First-principles data

[r2SCAN] AlB3Sb2As2 (Cm): AlB3As4–AlB3Sb4 mixing energy (Cm endmembers as reference) = 92.56 meV/atom